| compound | symmetry | theory | width of the photon-energy range with hyperbolic dispersion [eV] | average interband ε₂ between 800 and 2500 nm |
|---|---|---|---|---|
| Ge2Ni9Sn | P4/mmm, tetragonal | r²SCAN | 0.00 | 63 |
| SrRhCuAs2 | I-4m2 | r²SCAN | 0.00 | 30 |
| As2Pd6Se | C2/m, monoclinic | r²SCAN | 0.00 | 40 |
| Ba6Br3PSe2 | C2/m, monoclinic | r²SCAN+rVV10 | 0.00 | 0.33 |
| Cu2GaSc2 | Immm, orthorhombic | r²SCAN | 0.00 | 40 |
| BaO4RuSr | I4mm, tetragonal | r²SCAN | 0.89 | 0.10 |
| CuSe3Te4Y8 | R-3m, rhombohedral | r²SCAN+rVV10 | 0.00 | 23 |
| Ba2Mg3Pt2 | C2/m, monoclinic | r²SCAN | 0.00 | 35 |
| CuRh6Sc5 | Immm, orthorhombic | r²SCAN | 0.00 | 40 |
| Cu2Ga4NiSr | R-3m, rhombohedral | r²SCAN | 0.41 | 25 |
| HInTh | Cmcm, orthorhombic | r²SCAN | 0.00 | 37 |
| CaCu3Al2 | P6/mmm | r²SCAN | 0.00 | 31 |